Calculated properties

Crystal, Symmetry, Method, Result, expt.
monoclinic CaGa2O4, -, r²SCAN, elastic shear modulus 40.8 GPa; elastic modulus 105 GPa; Poisson coefficient 0.29; mass per unit volume 4.37 g/cm³; incompressibility K 82.6 GPa; universal anisotropy 0.30, -
ScMg2Pd2Zn2, C2/m, r²SCAN, elastic shear modulus 28.7 GPa; elastic modulus 77.6 GPa; Poisson coefficient 0.35; mass per unit volume 6.23 g/cm³; incompressibility K 86.3 GPa; universal anisotropy 5.3, -
BiFeSb14Te24, "Cm, monoclinic", r2SCAN+rVV10, elastic shear modulus 19 GPa; elastic modulus 47 GPa, -
YAgSn, "P-62m, hexagonal", r²SCAN, elastic shear modulus 43.5 GPa; elastic modulus 110 GPa; Poisson coefficient 0.27; mass per unit volume 7.40 g/cm³; incompressibility K 78.0 GPa; universal anisotropy 0.28, -
Ti6RhGe2, "P-62m, hexagonal", r²SCAN, elastic shear modulus 63.7 GPa; elastic modulus 165 GPa; Poisson coefficient 0.30; mass per unit volume 6.08 g/cm³; incompressibility K 135 GPa; universal anisotropy 0.94, -
Pu2Pd2In, P4/mbm, r²SCAN, elastic shear modulus 31.4 GPa; elastic modulus 83.8 GPa; Poisson coefficient 0.33; mass per unit volume 11.8 g/cm³; incompressibility K 84.0 GPa; universal anisotropy 0.45, -
Sc3AsPO, "P2_1/m, monoclinic", r²SCAN, elastic shear modulus 53.5 GPa; elastic modulus 133 GPa; Poisson coefficient 0.24; mass per unit volume 3.76 g/cm³; incompressibility K 84.6 GPa; universal anisotropy 0.40, -
CaMn4O6, "P2_1, monoclinic", r2SCAN+U, elastic shear modulus 63.9 GPa; elastic modulus 166 GPa; Poisson coefficient 0.30; mass per unit volume 4.81 g/cm³; incompressibility K 131 GPa; universal anisotropy 0.26, -
K5CuO4, P21/c, r2SCAN+U, elastic shear modulus 16 GPa; elastic modulus 39 GPa, -
SrO2, C2/c, r²SCAN, elastic shear modulus 33.1 GPa; elastic modulus 86.8 GPa; Poisson coefficient 0.31; mass per unit volume 4.53 g/cm³; incompressibility K 73.7 GPa; universal anisotropy 0.98, SrO2 (I4/mmm): density 4.78 g/cm³
CaPd3In2, "P6_3/mmc, hexagonal", r²SCAN, elastic shear modulus 36.4 GPa; elastic modulus 96.4 GPa; Poisson coefficient 0.32; mass per unit volume 8.42 g/cm³; incompressibility K 87.4 GPa; universal anisotropy 0.17, -
La5Pt2O12, C2/m, r²SCAN, elastic shear modulus 52.6 GPa; elastic modulus 140 GPa; Poisson coefficient 0.33; mass per unit volume 7.22 g/cm³; incompressibility K 135 GPa; universal anisotropy 0.32, -